Q: What does r2SCAN+rVV10 give for La3PtNTe (P21/m)?
A: The plasma frequency ωp is 0.77 eV, the rms electron group velocity at EF is 1.65 ×10⁵ m/s, the product of electrical resistivity ρ and carrier mean free path λ is 153 ×10⁻¹⁶ Ω m², the lowest plasma frequency ωp is 0.64 eV, the largest intraband plasma frequency is 0.91 eV and the ρλ along the most favorable axis is 113 ×10⁻¹⁶ Ω m².

Q: What does r²SCAN give for a (100)-oriented surface of scandium aluminate perovskite (Pnma) (2 O termination above Sc)?
A: The occupied surface-state energy relative to the VBM is 0.30 eV, the surface LUMO depth below the bulk conduction band minimum is 1.07 eV and the direction-averaged surface stress (tensile positive) is 1.7 N/m.

Task: estimate the r2SCAN+rVV10 result for La5IrSe4 (I4/mmm).
Answer: unscreened Drude plasma energy 3.05 eV, minimum unscreened plasma energy over polarizations 1.98 eV, energy of the lowest-lying plasmon 11.34 eV, solar absorptance of an opaque sample 58 %, light transmittance τv of a 10 nm layer 62 % and width of the energy range where the principal components of Re ε differ in sign 0.00 eV

Q: What does r²SCAN give for Cu3NiSe4 (P-43m)?
A: The calculated bandgap energy is 0.0 eV.

Task: estimate the r²SCAN result for V6BC3 (P21/m).
Answer: R at λ = 450 nm 51 %, R at λ = 550 nm 55 %, R at λ = 633 nm 57 % and R at λ = 650 nm 57 %

Q: What does r²SCAN give for KSn4(PO4)3 (R3c)?
A: The closest P–O contact distance is 1.54 Å, the closest Sn–O contact distance is 2.11 Å and the closest K–O contact distance is 2.79 Å.

Q: What does r²SCAN give for Y3Pt4Ga2 (C2/m)?
A: The elastic constant C44 is 28.5 GPa, the elastic constant C55 is 42.9 GPa, the elastic constant C66 is 36.0 GPa, the elastic constant C15 is -13.3 GPa, the elastic constant C25 is -27.9 GPa and the elastic constant C35 is -8.6 GPa.

Q: What does r²SCAN give for PKU-5 (Al4B6O15) (temperature: 300)?
A: The lattice contribution to the c-axis thermal conductivity at room temperature from Boltzmann transport theory at the r2SCAN level is 23.32 W/mK and the r2SCAN-calculated κph/CLTE at room temperature is 3.60 MW/m.